We ran PBE+D3 on rhombohedral MgSiN2 (R3m) and found that its cell volume V (hexagonal axes) is 130.3 Å³, its number of atoms in the cell is 12 and its volume per atom is 10.86 Å³.
When monoclinic CaMgAgAu (Cm) is calculated with PET-OMat-S (machine-learned potential), the cell volume V (8 atoms) is 180.5 Å³.
When defect chalcopyrite CdAl2Se4 is calculated with SevenNet-0+D3(BJ) (machine-learned potential), the cell volume V is 352.8 Å³ and the number of formula units Z is 2.
We ran DFT (PBE) on rhombohedral Zr2Si3C2Ge3 (R3m) and found that its cell volume V (hexagonal axes) is 537.0 Å³, its number of atoms in the cell is 30 and its volume per atom is 17.90 Å³.
We ran PBE+D3(BJ) on cubic CaPb3 (Pm-3m) and found that its cell volume V (4 atoms) is 116.5 Å³.
We ran r2SCAN meta-GGA on monoclinic HfZrNi2Sn2 (Pm) and found that its cell volume V is 452.9 Å³ and its number of formula units Z is 4.
When tetragonal TiRhPtSn (I-4m2) is calculated with r2SCAN meta-GGA, the cell volume V is 128.2 Å³ and the number of formula units Z is 2.
When orthorhombic Ni2Cu3 (Immm) is calculated with HISS (remark: doubtful: the cell isn't fully relaxed), the cell volume V is 120.6 Å³, the number of formula units Z is 2 and the volume per atom is 12.06 Å³.
We ran r2SCAN+D4 on AsCl5 (R-3m) and found that its cell volume V (hexagonal axes) is 1090 Å³ and its number of formula units Z is 6.
When monoclinic LiSrBO3 (P21/c) is calculated with RPBE, the cell volume V is 304.3 Å³ and the number of formula units Z is 4.
We ran r2SCAN+rVV10 on tetragonal CaMnSn (P4/nmm) and found that its cell volume V is 148.7 Å³ and its number of formula units Z is 2.
We ran HSE06 hybrid DFT on tetragonal FeIr6Cu (P4/mmm) (remark: doubtful) and found that its cell volume V is 110.0 Å³, its number of atoms in the cell is 8 and its volume per atom is 13.75 Å³.
We ran DFT-LDA on MgZn2S3 (Cm) and found that its cell volume V (24 atoms) is 469.1 Å³ and its volume per atom is 19.55 Å³.
When tetragonal Cu4P2BrCl (I-4) is calculated with MACE-MPA-0 (machine-learned potential), the cell volume V is 327.6 Å³ and the number of atoms in the cell is 16.
When triclinic SnSF2 (P1) is calculated with r2SCAN+rVV10, the cell volume V (Z = 12) is 985.0 Å³.
When monoclinic CoMn2F6 (C2/m) is calculated with r2SCAN+U, the cell volume V (Z = 2) is 211.7 Å³.
We ran DFT (PBEsol) on rhombohedral PbC (R-3m) and found that its cell volume V (hexagonal axes, 12 atoms) is 254.5 Å³.
We ran HSE06 hybrid DFT on cubic Ca6Sc2O (Fm-3m) and found that its cell volume V is 1130 Å³, its number of formula units Z is 4 and its volume per atom is 31.40 Å³.
When tetragonal InSn3Se4 (P4/mmm) is calculated with PET-OMat-S (machine-learned potential), the cell volume V (8 atoms) is 219.3 Å³.
When normal spinel Mg2TiO4 is calculated with HSE06 hybrid DFT, the cell volume V is 586.3 Å³ and the number of formula units Z is 8.
We ran DFT (PBE) on hexagonal AuLi (P63/mmc) and found that its cell volume V is 75.95 Å³ and its number of atoms in the cell is 4.
When trigonal Ti3Co2Cu (P-3m1) is calculated with EAM (force field), the cell volume V is 86.07 Å³ and the number of formula units Z is 1.
When rock-salt SnS (Fm-3m) is calculated with SevenNet-l3i5 (machine-learned potential), the cell volume V is 199.7 Å³, the number of atoms in the cell is 8 and the volume per atom is 24.96 Å³.
When orthorhombic SrCaCuGeSi2 (Fmmm) is calculated with r2SCAN meta-GGA, the cell volume V (Z = 8) is 1049 Å³.